r2SCAN+rVV10 run on HgSnAs2 [I-42d] finished: volume = 28.1 Å³ per atom
r2SCAN meta-GGA run on Ti3TaO8 [P-4m2] finished: volume = 11.9 Å³ per atom